First-principles data

r2SCAN+D4 predicts that BiAsO3 (P2_1/m, no. 11) has a magnetic moment of 0.00 μB per formula unit.
r2SCAN+rVV10 gives TlU2Se6 (Immm) a total spin moment of 0.00 μB/formula unit.
r2SCAN+U gives terbium manganese tungsten oxide (TbMnWO6) (P2_1, no. 4) (remark: 4f moments left out) a magnetic moment per formula unit of 0.00 μB.
r2SCAN meta-GGA predicts that zinc tantalum oxide (Zn3Ta2O8) (C2/c, no. 15) has a magnetic moment of 0.00 μB/formula unit.
DFT-LDA gives CoNi2Cu3 intermetallic (Pmmm, no. 47) (remark: another spin order may be lower) a magnetic moment per formula unit of 2.60 μB.
r2SCAN meta-GGA predicts that FePt2Au (R-3m) has a net moment of 0.00 μB per formula unit.
r2SCAN meta-GGA gives bismuth fluoride (BiF5) (I4/m, no. 87) a total magnetic moment of 0.00 μB per formula unit.
r2SCAN+U gives VLuO3 perovskite a net moment of 2.0 μB per formula unit.
r2SCAN meta-GGA predicts that silver antimonide (Ag3Sb) (Pmma, no. 51) has a total magnetic moment of 0.00 μB per formula unit.
r2SCAN+U+rVV10 predicts that BaMnO2 (Pna21) has a total magnetic moment of 0.00 μB/formula unit.
r2SCAN+rVV10 predicts that IrZnAl2 (P4/mmm) has a magnetic moment per formula unit of 0.00 μB.
r2SCAN meta-GGA predicts that gold zirconium nitride (Au2Zr6N5) (R-3m, no. 166) has a magnetic moment of 0.00 μB per formula unit.
HSE06 hybrid DFT gives iron aluminum germanide (Fe6AlGe2) (P-62m, no. 189) (remark: doubtful: it relaxed to a cell whose proportions differ from the given one's by over 8%; another spin order may be lower) a total spin moment of 16.55 μB per formula unit.
r2SCAN meta-GGA predicts that L21 GaCu2Sc has a net magnetic moment per formula unit of 0.00 μB.
r2SCAN meta-GGA gives cadmium tin oxide (Cd4Sn4O11) (P1, no. 1) a total magnetic moment per formula unit of 0.00 μB.
vdW-DF3-opt2 predicts that tetragonal Fe2B (I4/mcm, no. 140) has a magnetic moment of 3.47 μB per formula unit.
r2SCAN+rVV10 gives rubidium yttrium sulfide (RbYS2) (R-3m, no. 166) a net magnetic moment of 0.00 μB per formula unit.
r2SCAN meta-GGA predicts that Fe6Ga intermetallic (R-3m, no. 166) has a magnetic moment per formula unit of 15.22 μB.
PBE0 gives CuMn2Sn2O10H4 (P2_1/c, no. 14) a net moment of 0.00 μB per formula unit.
BEEF-vdW predicts that Fe4Ni intermetallic (R-3m, no. 166) has a net moment of 11.05 μB/formula unit.
HSE06 hybrid DFT predicts that 1T-CrS2 has a magnetic moment of 2.15 μB/formula unit.
HSE06+D3 gives Li2SrGeSe4 (I-42m) a total magnetic moment of 0.00 μB per formula unit.
r2SCAN+rVV10 predicts that magnesium zirconium nitride (MgZrN2) (I4_1/amd, no. 141) has a net magnetic moment per formula unit of 0.00 μB.
r2SCAN+rVV10 predicts that silver titanium sulfide (Ag5TiS4) (P-1, no. 2) (remark: the magnetic order is undecided) has a magnetic moment per formula unit of 0.00 μB.